At the r2SCAN level, Ca3Ag2Au4 (C2/m) shows a N(E_F) of 0.31 per eV per atom.
According to r2SCAN, Ni5GeSb (P4/mmm) has a N(E_F) of 0.55 per eV per atom.
According to r2SCAN, HfTa2Pd9 (I4/mmm) has a N(E_F) of 0.31 per eV per atom.
At the r2SCAN level, La3Ir3O11 (lanthanum iridium oxide) (Pn-3) shows a N(E_F) of 0.24 per eV per atom.
According to r2SCAN, Sc5TiAu6 (Immm) has a N(E_F) of 0.68 per eV per atom.
At the r2SCAN level, MnFe2AlC (C2/m) shows a N(E_F) of 0.32 per eV per atom.
According to r2SCAN, intermetallic PdAu (Pmma) has a N(E_F) of 0.56 per eV per atom.
At the r2SCAN level, NiNb4S8 (nickel niobium sulfide) (P63/mmc) shows a N(E_F) of 0.31 per eV per atom.
At the r2SCAN level, intermetallic Hf4MnZn3 (P4/mmm) shows a N(E_F) of 0.36 per eV per atom.
According to r2SCAN, intermetallic Li15Au4 (I-43d) has a N(E_F) of 0.27 per eV per atom.
According to r²SCAN+rVV10, Sr2Sn2N (strontium tin nitride) (P21/m) has a N(E_F) of 0.31 per eV per atom.
At the r2SCAN level, intermetallic Ba6AgAu5 (Immm) shows a N(E_F) of 0.87 per eV per atom.
At the r2SCAN level, MgIrP (magnesium iridium phosphide) (Pnma) shows a N(E_F) of 0.26 per eV per atom.
According to r2SCAN, V6AlSb (Pm-3) has a N(E_F) of 1.06 per eV per atom.
At the r2SCAN level, YMgFe4 (F-43m) shows a N(E_F) of 0.57 per eV per atom.
According to r²SCAN+rVV10, ZrSeI (Pmmn) has a N(E_F) of 0.38 per eV per atom.
At the r2SCAN level, intermetallic YCuAl (P-62m) shows a N(E_F) of 0.60 per eV per atom.
At the r2SCAN level, intermetallic SrY5In6 (Immm) shows a N(E_F) of 0.47 per eV per atom.
At the r2SCAN level, Zr4C2BiSb (P-6m2) shows a N(E_F) of 0.47 per eV per atom.
At the r2SCAN level, intermetallic Sc3MgZn (Cmcm) shows a N(E_F) of 0.78 per eV per atom.
According to r²SCAN+rVV10, Y2CoC (yttrium cobalt carbide) (Immm) has a N(E_F) of 0.58 per eV per atom.
According to r2SCAN, intermetallic RuRhSn4 (I4/mcm) has a N(E_F) of 0.43 per eV per atom.
According to r2SCAN, intermetallic Y3ZnGa12 (P4/mmm) has a N(E_F) of 0.30 per eV per atom.
At the r2SCAN level, SrNiRhGe2 (strontium nickel rhodium germanide) (I-4m2) shows a N(E_F) of 0.52 per eV per atom.
At the r2SCAN level, Mg8Ir4B (Fd-3m) shows a N(E_F) of 0.36 per eV per atom.
At the r2SCAN level, HfCoSi3 (hafnium cobalt silicide) (Cmmm) shows a N(E_F) of 0.26 per eV per atom.
According to r2SCAN, intermetallic RhPdPtSn (F-43m) has a N(E_F) of 0.36 per eV per atom.
At the r2SCAN level, HfCrAl (Imma) shows a N(E_F) of 0.85 per eV per atom.
According to r2SCAN, C11b Zr2Pd has a N(E_F) of 0.61 per eV per atom.
At the r2SCAN level, Sc3ZrGe2C2 (P3m1) shows a N(E_F) of 0.21 per eV per atom.
According to r2SCAN, La2ZrRh4Sb3 (P-4m2) has a N(E_F) of 0.73 per eV per atom.
According to r2SCAN, intermetallic HfZr2TiCu2 (P4mm) has a N(E_F) of 0.54 per eV per atom.